{"compound": "GdScO3", "space_group": "Pnma", "method": "vdW-DF-cx", "spin magnetic moment μS on the gadolinium atom [μB]": 6.79}